Within DFT-r2SCAN, Zr3BeN (#63) is found to have a magnetic moment of 0.00 μB per atom.

ZrSnO4 (#65) was studied in DFT-r2SCAN, where its hole mass (along b) equals 1.7 m_e, its hole mass (along a) equals 1.7 m_e and its hole mass (along c) equals 2.0 m_e.

Within HSE06 with spin–orbit coupling, In2GeS4 (#62) is found to have a undoped Seebeck coefficient (900 K) of -446 μV/K.

When V3Ge (Pm-3n) is measured, the formation enthalpy is -141.2 kJ/mol (cubic, 298 K). Within DFT-PBEsol, A15 V3Ge is found to have a formation energy of -0.39 eV per atom.